Calculated properties

FHg in I4/mmm by rev-vdW-DF2 => calculated lowest direct bandgap 2.471 eV
HNdO5S in P2_1/c, Ca_Nd defect by r²SCAN with HSE06 band edges (remark: further charges may be stable) => E_ZPL (electron capture, initial charge 0) 5.54 eV, lattice relaxation energy for electron capture by the 0 charge state 1.79 eV, mean energy of the phonons coupled to electron capture by a center of charge 0 71 meV, classical electron capture barrier ΔEb (initial charge 0) 1.95 eV, luminescence peak if a centre of charge 0 captures an electron radiatively 3.74 eV, luminescence band width at 300 K for capture of an electron by the defect with charge 0 0.90 eV
AlCrRhTi in F-43m by DFT (r2SCAN) => magnetisation μ0M 0.42 T, spin polarization at EF -95 %
Ge3Ni2Sc2 in Cmcm by DFT (r2SCAN) => minimum Ni–Ge interatomic distance 2.34 Å, minimum Sc–Ni interatomic distance 2.75 Å, minimum Sc–Ge interatomic distance 2.79 Å
AsMg2PSr in P3m1 by vdW-DF3-opt1 (remark: without LO-TO splitting) => highest-frequency Γ mode without LO–TO splitting 294 cm⁻¹
F7H8N2Pa(001) surface in P2_1/c, terminated by a half layer of H, with H beneath by r²SCAN+rVV10 => energy separation of unfilled surface states below the conduction-band bottom 0.10 eV, mean of the two principal surface stresses (tension positive) 0.2 N/m
Si2N2O in Cmc21, vacancy of O next to a vacancy of Si by hybrid DFT (HSE06) (remark: v_Si can rearrange into a lower defect) => complex binding energy (> 0 is attractive) for neutral defects 3.09 eV
AgCu7 in Fmmm by DFT (r2SCAN) => bulk modulus B 153 GPa
GaInS3 in Cmc2_1 by r²SCAN+rVV10 and r²SCAN => frequency of the most intense Raman mode 106 cm⁻¹, percent area of the most intense Raman band 20, scattering efficiency per unit path length and solid angle of the strongest Raman peak 810 ×10⁻⁹ per cm per sr, total Raman efficiency S_tot 4000 ×10⁻⁹ per cm per sr, isotropic average of the electronic dielectric tensor 5.94
CrNi12Ge3 in P4/mmm by DFT (r2SCAN) => average Bader volume per Cr atom 9.6 Å^3, average Bader volume per Ni atom 10.8 Å^3, average Bader volume per Ge atom 12.3 Å^3
RuSi64 in P-43m by DFT (r2SCAN) => hull distance 50 meV per atom, E_coh 4.67 eV atom⁻¹, calculated density 2.44 g/cm³
PtSe2Te2V in P-3m1 by r²SCAN+rVV10 => net magnetic moment μ 0.2 μB per atom